Computed values

With r2SCAN with HSE06 band edges, we obtain for Sc on Mg's site in Mg3Al2Si3O12 (space group Ia-3d) (in the growth that favours it most) a formation energy with Fermi level at valence band top (charge +1) of -4.37 eV and a formation energy with Fermi level at valence band top (charge -1) of 8.94 eV.
Calculations on V(Sb) in orthorhombic antimony trisulfide (4c site (0.03, 0.25, 0.17), most favorable growth conditions for this defect) with r2SCAN+rVV10 with HSE06 band edges (remark: further charges may be stable) yield a formation energy with Fermi level at valence band top (charge -3) of 3.15 eV.
With r2SCAN with HSE06 band edges, we obtain for V(Sn) in magnesium tin sulfide Mg2SnS4 (space group Pnma, #62) (Δμ at the growth limit of lowest defect ΔHf) (remark: further charges may be stable) a formation energy with Fermi level at valence band top (charge -4) of 12.47 eV.
Calculations on interstitial Li in β-SrCN2 (space group R-3m) (in the growth that favours it most) with r2SCAN with HSE06 band edges (remark: further charges may be stable) yield a formation energy with Fermi level at valence band top (charge +1) of -2.58 eV and a formation energy with Fermi level at valence band top (charge -1) of 5.08 eV.